Q: What does LDA give for TaGe (R-3m)?
A: The cell volume (hexagonal axes, 12 atoms) is 223.3 Å³.

Task: estimate the r2SCAN result for Cr2Rh5Ge (Pbam).
Answer: volume of the unit cell (Z = 2) 218.2 Å³

Task: estimate the r2SCAN+rVV10 result for K3Sn3Sb2As (Cmc21).
Answer: volume of the conventional unit cell 1233 Å³ and number of formula units Z 4

Q: What does r2SCAN give for spinel CdFe2O4 (Fd-3m)?
A: The conventional cell volume is 659.7 Å³ and the number of atoms in the cell is 56.

Q: What does r2SCAN+rVV10 give for Ca12As5N2 (C2/m)?
A: The conventional cell volume is 1030 Å³ and the number of formula units Z is 2.

Q: What does optPBE-vdW give for AuMg2GaO4 (I-42m)?
A: The unit-cell volume (Z = 2) is 211.5 Å³.

Task: estimate the r2SCAN result for Ti5NbRh4 (P4/mmm).
Answer: volume of the unit cell 152.2 Å³ and number of atoms in the cell 10

Task: estimate the LDA result for alpha-Sn (Fd-3m).
Answer: volume of the unit cell (8 atoms) 269.7 Å³

Task: estimate the MACE-MPA-0 (machine-learned potential) result for V9Cu (Cmmm).
Answer: cell volume V (20 atoms) 264.0 Å³

Task: estimate the BEEF-vdW result for Na2CdSTe (P3m1).
Answer: volume of the unit cell (5 atoms) 136.7 Å³ and volume per atom 27.33 Å³

Task: estimate the HSE06 result for MgZnPt6 (Fm-3m).
Answer: unit-cell volume 476.1 Å³ and number of formula units Z 4

Task: estimate the r2SCAN result for ScHf2Zr3N6 (C2/m).
Answer: unit cell volume 282.6 Å³ and number of atoms in the cell 24

Q: What does PET-OMat-S (machine-learned potential) give for Hf2OsPdP2 (P-4m2)?
A: The volume of the unit cell (Z = 1) is 109.0 Å³.

Task: estimate the PBE result for CeMg3Al5 (Imma).
Answer: cell volume V 734.4 Å³ and number of formula units Z 4

Task: estimate the rev-vdW-DF2 result for Mo4SeTe7 (Pm).
Answer: unit-cell volume (12 atoms) 297.3 Å³ and volume per atom 24.77 Å³

Q: What does LDA give for Nb2RhAl3 (P63/mmc)?
A: The unit-cell volume (12 atoms) is 179.8 Å³ and the volume per atom is 14.98 Å³.